* ZnRhNb14 [Cmmm, No. 65]: r2SCAN ρλ along the worst axis 14.0 ×10⁻¹⁶ Ω m²
* ScZrZn2 [P4/mmm]: r2SCAN ρλ along the worst axis 19.8 ×10⁻¹⁶ Ω m², spin polarization of the current -15 %
* Al2GaAuLa [Imm2, No. 44]: r2SCAN ρλ along the worst axis 23.6 ×10⁻¹⁶ Ω m²
* YbCeSe3 [Cmcm, No. 63]: r2SCAN+rVV10 ρλ along the worst axis 192 ×10⁻¹⁶ Ω m²
* Zn4PdBa2Si3 [P-4m2, No. 115]: r2SCAN ρλ along the worst axis 86.4 ×10⁻¹⁶ Ω m²
* UCs2Te3O12 [R-3m, No. 166]: r2SCAN ρλ along the worst axis 897 ×10⁻¹⁶ Ω m², spin polarization of the current 14 %
* BaCu8As4 [I4/m]: r2SCAN ρλ along the worst axis 41.3 ×10⁻¹⁶ Ω m²
* CuPt2Co [R-3m, No. 166]: r2SCAN ρλ along the worst axis 13.1 ×10⁻¹⁶ Ω m², spin polarization of the current 21 %
* Au4Pd2Y [I4/mmm, No. 139]: r2SCAN ρλ along the worst axis 23.9 ×10⁻¹⁶ Ω m²
* CoTi4N2 [Cmcm, No. 63]: r2SCAN ρλ along the worst axis 34.5 ×10⁻¹⁶ Ω m²
* Al4Zn2Ag5 [C2/m, No. 12]: r2SCAN ρλ along the worst axis 16.8 ×10⁻¹⁶ Ω m²
* CaPd2Si [Pnma]: r2SCAN ρλ along the worst axis 23.6 ×10⁻¹⁶ Ω m²
* TaZrHf2N [P4/mmm, No. 123]: r2SCAN ρλ along the worst axis 12.8 ×10⁻¹⁶ Ω m²
* RuB [Immm]: r2SCAN ρλ along the worst axis 31.0 ×10⁻¹⁶ Ω m²
* Sn3PtBa [I4mm, No. 107]: r2SCAN ρλ along the worst axis 25.6 ×10⁻¹⁶ Ω m²
* Ca2LaScS4 [P2/m]: r2SCAN ρλ along the worst axis 25.4 ×10⁻¹⁶ Ω m²
* Ag3Ca [R-3m, No. 166]: r2SCAN ρλ along the worst axis 17.8 ×10⁻¹⁶ Ω m²
* RhRu3Zr4 [Pmmm, No. 47]: r2SCAN ρλ along the worst axis 16.0 ×10⁻¹⁶ Ω m²
* Al5RuY [P4/mmm, No. 123]: r2SCAN ρλ along the worst axis 21.9 ×10⁻¹⁶ Ω m²
* AgZn6Ga12 [R-3]: r2SCAN ρλ along the worst axis 15.6 ×10⁻¹⁶ Ω m²
* Co3Fe2 [C2/m, No. 12]: r2SCAN ρλ along the worst axis 7.98 ×10⁻¹⁶ Ω m², spin polarization of the current 62 %
* MgAu5Ga [P4/mmm]: r2SCAN ρλ along the worst axis 11.2 ×10⁻¹⁶ Ω m²
* Y2Cu2Au [C2/m]: r2SCAN ρλ along the worst axis 29.4 ×10⁻¹⁶ Ω m²
* Nb3InS6 [P6_3/mcm, No. 193]: r2SCAN ρλ along the worst axis 35.2 ×10⁻¹⁶ Ω m²
* Fe4MoTi5 [P4/mmm, No. 123]: r2SCAN ρλ along the worst axis 34.5 ×10⁻¹⁶ Ω m²
* LaIr2GaGe [P4/nmm]: r2SCAN ρλ along the worst axis 20.9 ×10⁻¹⁶ Ω m²
* Sc3Rh2Ge3 [Cmcm]: r2SCAN ρλ along the worst axis 42.5 ×10⁻¹⁶ Ω m²
* MgEr2 [I4/mmm, No. 139]: r2SCAN ρλ along the worst axis 23.2 ×10⁻¹⁶ Ω m², spin polarization of the current -14 %
* RhPt2Cu [I4/mmm]: r2SCAN ρλ along the worst axis 14.9 ×10⁻¹⁶ Ω m², spin polarization of the current 9 %
* Ca2SnSbO6 [P21/m]: r2SCAN ρλ along the worst axis 143 ×10⁻¹⁶ Ω m²
* Ga5PdCa [P4/mmm, No. 123]: r2SCAN ρλ along the worst axis 17.7 ×10⁻¹⁶ Ω m²
* Zn3TiMg2 [P4/mmm, No. 123]: r2SCAN ρλ along the worst axis 21.8 ×10⁻¹⁶ Ω m²